First-principles data

## As₄CdMgSi₂ [I4̄, tetragonal]
r2SCAN results
ε_s: 12.2

## Cu3SnF8 [C222], (101) surface, ending in CuF2 over CuSnF4
r2SCAN results
vertical relaxation of surface copper (negative towards the centre of the slab): -0.03 Å